Simulation summary

When Hf2Zn2In [P4/mbm] is calculated with r²SCAN, the product of resistivity and electron mean free path along the least favourable axis is 24.9 ×10⁻¹⁶ Ω m².